{"formula": "MnPtCl6", "sg": "C2", "xc": "r2SCAN+U+rVV10", "d_NN(Pt–Cl) [Å]": 2.33, "d_NN(Mn–Cl) [Å]": 2.51}